First-principles data

[PBEsol] tetragonal AgCu2AuSn2 in I4mm: unit-cell volume = 213.5 Å³, number of formula units Z = 2, volume per atom = 17.79 Å³
[r2SCAN] monoclinic CeMnSn in C2/m: cell volume V = 255.4 Å³, number of formula units Z = 4
[HSE06+D3] monoclinic InSb3SeSTe4 in Pm: unit cell volume (10 atoms) = 301.6 Å³, volume per atom = 30.16 Å³
[r2SCAN] L10 PtHg: volume of the unit cell = 35.18 Å³, number of atoms in the cell = 2
[PBE] trigonal Te: unit cell volume = 103.3 Å³, number of atoms in the cell = 3
[MACE-MPA-0 (machine-learned potential)] trigonal Li4CSe6O in P31m (remark: doubtful: it relaxed to a cell whose proportions differ from the given one's by over 8%): cell volume V = 225.4 Å³, number of formula units Z = 1
[r2SCAN] monoclinic Pd3Pt4Zn in C2/m: volume of the conventional unit cell = 238.4 Å³, number of formula units Z = 2
[PBEsol] rhombohedral Sn7Si in R3m: cell volume V (hexagonal axes) = 789.1 Å³, number of formula units Z = 3
[PBEsol] rhombohedral PbMgSeTe in R3m: conventional cell volume (hexagonal axes, 12 atoms) = 323.2 Å³
[LDA+SOC] rhombohedral AgSn2 in R-3m: volume of the unit cell (hexagonal axes) = 216.6 Å³, number of formula units Z = 3
[PBE] InTe in Fm-3m: unit cell volume = 248.3 Å³, number of formula units Z = 4
[r2SCAN+D3(BJ)] monoclinic W3MoS4TeSe3 in Pm: unit cell volume = 237.5 Å³, number of formula units Z = 1, volume per atom = 19.79 Å³
[r2SCAN] ZrCo6Ge6 in P6/mmm: conventional cell volume (Z = 1) = 168.0 Å³
[PBEsol] CdZn3Se4 in Amm2: volume of the unit cell = 401.7 Å³, number of atoms in the cell = 16, volume per atom = 25.11 Å³
[PBEsol] tetragonal perovskite SrSnO3: conventional cell volume = 265.9 Å³, number of atoms in the cell = 20
[SevenNet-0 (machine-learned potential)] orthorhombic TiMo in Amm2: conventional cell volume = 257.5 Å³, number of formula units Z = 8, volume per atom = 16.09 Å³